La4SbTeSe2 (space group Imma) / r2SCAN+rVV10 / first-neighbor distance r(La–Se) 3.05 Å / first-neighbor distance r(La–Sb) 3.20 Å / first-neighbor distance r(La–Te) 3.25 Å
GeMoO6V (space group Pc) / r2SCAN+U / first-neighbor distance r(V–O) 1.84 Å / first-neighbor distance r(Ge–O) 1.87 Å / first-neighbor distance r(Mo–O) 1.99 Å
AuBrCl (space group P21/c) / r2SCAN+rVV10 / first-neighbor distance r(Au–Cl) 2.41 Å / first-neighbor distance r(Au–Br) 2.53 Å
Sc8C3NS3 (space group R-3m) / DFT (r2SCAN) / first-neighbor distance r(Sc–C) 2.31 Å / first-neighbor distance r(Sc–N) 2.32 Å / first-neighbor distance r(Sc–S) 2.60 Å